First-principles data

In<sub>2</sub>Li<sub>2</sub>Mg<sub>2</sub>NiPt (space group P-4m2) / DFT-r2SCAN / DOS at E<sub>F</sub> with SOC: 0.34 per eV per atom
KPd<sub>2</sub>Sb<sub>2</sub> (space group C2/m) / r2SCAN+rVV10 / DOS at E<sub>F</sub> with SOC: 0.35 per eV per atom
Ga<sub>2</sub>LaPt<sub>2</sub>Zn (space group P-3m1) / DFT-r2SCAN / DOS at E<sub>F</sub> with SOC: 0.50 per eV per atom
CoPtRhV (space group Pmmm) / DFT-r2SCAN / DOS at E<sub>F</sub> with SOC: 0.69 per eV per atom / cohesive energy with SOC: 5.31 eV atom⁻¹
GePd<sub>2</sub>Pt (space group P4/mmm) / DFT-r2SCAN / DOS at E<sub>F</sub> with SOC: 0.27 per eV per atom
Au<sub>5</sub>La<sub>2</sub>Sn<sub>3</sub> (space group C2/c) / DFT-r2SCAN / DOS at E<sub>F</sub> with SOC: 0.45 per eV per atom
Bi3TeSe3 (space group P21/m) / r2SCAN+rVV10 / DOS at E<sub>F</sub> with SOC: 0.34 per eV per atom
LaHfN2 (space group R-3m) / DFT-r2SCAN / DOS at E<sub>F</sub> with SOC: 0.27 per eV per atom / cohesive energy with SOC: 6.64 eV atom⁻¹